First-principles data

Formula, Symmetry, Case, Method, Result
Al3 As1 B1 P3, Pmm2, -1.5% equibiaxial strain in (001), PBEsol, lowest optical phonon at the zone centre (negative if imaginary) 79.42 cm⁻¹
ordered AlP0.75As0.25, Amm2, -1.5% equibiaxial strain in (010), PBEsol, lowest optical phonon at the zone centre (negative if imaginary) 78.77 cm⁻¹; mean lattice thermal conductivity at 300 K 44.59 W/(m K); mean lattice thermal conductivity at 300 K with a single isotope of each element 44.59 W/(m K)
delafossite CuGaO2, -, -0.8% strain applied along the [0001] axis, PBEsol, lowest optical phonon at the zone centre (negative if imaginary) 130.6 cm⁻¹; mean electronic relative permittivity 5.903; long-wavelength refractive index (mean over directions) 2.429; birefringence (extraordinary less ordinary index) -0.299
intermetallic ScNi5, F-43m, -, r2SCAN, lowest optical phonon at the zone centre (negative if imaginary) 106.8 cm⁻¹
cubic Li3Sb, -, shear strain of +3.6% between the [110] and [001] directions, AM05, lowest optical phonon at the zone centre (negative if imaginary) 167.7 cm⁻¹
Te2O2I7Br, P1, -, rVV10, lowest optical phonon at the zone centre (negative if imaginary) 15.55 cm⁻¹
Br2 O1 Os1, Immm, in the OsOCl2 lattice, vdW-DF-cx, lowest optical phonon at the zone centre (negative if imaginary) 109.6 cm⁻¹
tantalum niobium nitride (TaNbN), P31m, -, MACE-MPA-0 (machine-learned potential), lowest optical phonon at the zone centre (negative if imaginary) 111.0 cm⁻¹
Ni5 P1 Te2, I4/mmm, -, rVV10, lowest optical phonon at the zone centre (negative if imaginary) 49.93 cm⁻¹
Li2VI3F, Immm, -, r2SCAN, lowest optical phonon at the zone centre (negative if imaginary) -170.6 cm⁻¹
Zn2SeTe, Pmc21, -, PBEsol, lowest optical phonon at the zone centre (negative if imaginary) 42.00 cm⁻¹
Cd1 Mg1 Pb1 Se4 Zn1, I-4, "+2% uniaxial deformation along [110], cell otherwise fixed", r2SCAN, lowest optical phonon at the zone centre (negative if imaginary) 44.82 cm⁻¹; mean electronic relative permittivity 6.272; long-wavelength refractive index (mean over directions) 2.504
molybdenum iridium silicide (Mo2IrSi3), P4/mmm, +1% equibiaxial strain in (110), HSE03, lowest optical phonon at the zone centre (negative if imaginary) 37.40 cm⁻¹
NbCo5, P-62m, -, PET-OMat-S (machine-learned potential), lowest optical phonon at the zone centre (negative if imaginary) 146.5 cm⁻¹
silver antimonide (Ag3Sb), Pmmn, -, r2SCAN, lowest optical phonon at the zone centre (negative if imaginary) 47.06 cm⁻¹
Sc2P, P4/nmm, -, PBEsol, lowest optical phonon at the zone centre (negative if imaginary) 170.8 cm⁻¹; resistivity from phonons at 300 K (in the basal plane) 26.23 μΩ cm; resistivity from phonons at 300 K (along c) 175.3 μΩ cm; electron-phonon coupling constant λ 0.301; electrons' mean free path at 300 K 4.437 nm